Computed values

According to DFT-r2SCAN, Sc6NiGa5 (No. 65) has an elastic constant (C44) of 71.6 GPa, an elastic constant (C55) of 73.5 GPa and an elastic constant (C66) of 15.9 GPa.
At the r2SCAN+rVV10 level, YSnTe3 (No. 12) shows an elastic constant (C46) of -4.3 GPa.
According to DFT-r2SCAN, La2NiGaSe5 (No. 36) has an elastic constant (C11) of 131 GPa, an elastic constant (C12) of 40.6 GPa, an elastic constant (C13) of 37.7 GPa, an elastic constant (C22) of 75.7 GPa, an elastic constant (C23) of 25.2 GPa and an elastic constant (C33) of 74.2 GPa.
According to DFT-r2SCAN, Ti3Ta2MoB4 (Amm2) has an elastic constant (C11) of 436 GPa, an elastic constant (C12) of 136 GPa, an elastic constant (C13) of 132 GPa, an elastic constant (C22) of 472 GPa, an elastic constant (C23) of 131 GPa and an elastic constant (C33) of 427 GPa.
According to DFT-r2SCAN, Cu3SnSe2S2 (C2) has an elastic constant (C44) of 36.3 GPa, an elastic constant (C55) of 23.9 GPa, an elastic constant (C66) of 37.6 GPa, an elastic constant (C15) of -9.3 GPa, an elastic constant (C25) of 0.0 GPa and an elastic constant (C35) of 10.9 GPa.
According to DFT-r2SCAN, bismuth tetroxide (No. 26) has an elastic constant (C11) of 179 GPa, an elastic constant (C12) of 23.8 GPa, an elastic constant (C13) of 26.5 GPa, an elastic constant (C22) of 42.3 GPa, an elastic constant (C23) of 18.2 GPa and an elastic constant (C33) of 43.2 GPa.
According to r2SCAN+rVV10, Y4SnSb2Se (No. 10) has an elastic constant (C44) of 55.8 GPa, an elastic constant (C55) of 55.9 GPa, an elastic constant (C66) of 40.3 GPa, an elastic constant (C15) of -20.2 GPa, an elastic constant (C25) of 20.2 GPa and an elastic constant (C35) of -2.1 GPa.
At the DFT-r2SCAN level, Zr4SnC2Se (No. 187) shows an elastic constant (C11) of 257 GPa, an elastic constant (C12) of 76.8 GPa, an elastic constant (C13) of 88.2 GPa, an elastic constant (C33) of 274 GPa and an elastic constant (C44) of 106 GPa.
At the DFT-r2SCAN level, KCu2VSe4 (No. 40) shows an elastic constant (C11) of 39.1 GPa, an elastic constant (C12) of 13.8 GPa, an elastic constant (C13) of 11.1 GPa, an elastic constant (C22) of 32.9 GPa, an elastic constant (C23) of 15.2 GPa and an elastic constant (C33) of 71.1 GPa.
At the r2SCAN+rVV10 level, GeSb4Te4 (P-3m1) shows an elastic constant (C11) of 88.6 GPa, an elastic constant (C12) of 21.9 GPa, an elastic constant (C13) of 24.8 GPa, an elastic constant (C33) of 37.8 GPa, an elastic constant (C44) of 34.2 GPa and an elastic constant (C14) of 17.7 GPa.
At the DFT-r2SCAN level, lithium cyanide (No. 62) shows an elastic constant (C11) of 19.0 GPa, an elastic constant (C12) of 6.0 GPa, an elastic constant (C13) of 8.8 GPa, an elastic constant (C22) of 23.6 GPa, an elastic constant (C23) of 6.1 GPa and an elastic constant (C33) of 6.5 GPa.
At the DFT-r2SCAN level, SrZn2GeSi (I4mm) shows an elastic constant (C11) of 124 GPa, an elastic constant (C12) of 34.1 GPa, an elastic constant (C13) of 39.6 GPa, an elastic constant (C33) of 129 GPa, an elastic constant (C44) of 39.3 GPa and an elastic constant (C66) of 35.4 GPa.
According to DFT-r2SCAN, CaRhAl4 (No. 51) has an elastic constant (C11) of 140 GPa, an elastic constant (C12) of 70.3 GPa, an elastic constant (C13) of 44.5 GPa, an elastic constant (C22) of 150 GPa, an elastic constant (C23) of 51.4 GPa and an elastic constant (C33) of 136 GPa.
According to DFT-r2SCAN, Sc4Te3Se (Cmmm) has an elastic constant (C44) of 17.2 GPa, an elastic constant (C55) of 68.8 GPa and an elastic constant (C66) of 23.3 GPa.
At the DFT-r2SCAN level, Y2Ir4Ge3Si (No. 115) shows an elastic constant (C11) of 242 GPa, an elastic constant (C12) of 146 GPa, an elastic constant (C13) of 143 GPa, an elastic constant (C33) of 268 GPa, an elastic constant (C44) of 55.9 GPa and an elastic constant (C66) of 52.7 GPa.
At the r2SCAN+U level, CrWF6 (No. 148) shows an elastic constant (C15) of -12.9 GPa.
At the DFT-r2SCAN level, CaCu3Ge4O12 (No. 204) shows an elastic constant (C11) of 429 GPa, an elastic constant (C12) of 137 GPa and an elastic constant (C44) of 136 GPa.
According to DFT-r2SCAN, MnPS (No. 14) has an elastic constant (C11) of 298 GPa, an elastic constant (C12) of 41.6 GPa, an elastic constant (C13) of 22.0 GPa, an elastic constant (C22) of 311 GPa, an elastic constant (C23) of 45.4 GPa and an elastic constant (C33) of 216 GPa.
According to DFT-r2SCAN, Pd6In2Sb (P-62m) has an elastic constant (C11) of 205 GPa, an elastic constant (C12) of 136 GPa, an elastic constant (C13) of 121 GPa, an elastic constant (C33) of 124 GPa and an elastic constant (C44) of 46.2 GPa.
According to r2SCAN+rVV10, C24H20N2O6 (No. 2) has an elastic constant (C44) of 7.3 GPa, an elastic constant (C55) of 13.5 GPa, an elastic constant (C66) of 7.2 GPa, an elastic constant (C14) of 2.9 GPa, an elastic constant (C15) of -8.6 GPa and an elastic constant (C16) of -3.4 GPa.
At the DFT-r2SCAN level, NaSn2(AsO4)3 (No. 167) shows an elastic constant (C11) of 185 GPa, an elastic constant (C12) of 91.1 GPa, an elastic constant (C13) of 67.1 GPa, an elastic constant (C33) of 115 GPa, an elastic constant (C44) of 50.9 GPa and an elastic constant (C14) of -4.6 GPa.
According to DFT-r2SCAN, Ca4P6N12S (I-43m) has an elastic constant (C11) of 214 GPa, an elastic constant (C12) of 114 GPa and an elastic constant (C44) of 66.0 GPa.
According to DFT-r2SCAN, Ti6Si2P (No. 189) has an elastic constant (C11) of 290 GPa, an elastic constant (C12) of 92.9 GPa, an elastic constant (C13) of 104 GPa, an elastic constant (C33) of 220 GPa and an elastic constant (C44) of 107 GPa.
At the DFT-r2SCAN level, Cs6U5O12(AsO4)4 (No. 2) shows an elastic constant (C44) of 33.0 GPa, an elastic constant (C55) of 16.4 GPa, an elastic constant (C66) of 9.3 GPa, an elastic constant (C14) of 0.9 GPa, an elastic constant (C15) of -4.8 GPa and an elastic constant (C16) of 2.5 GPa.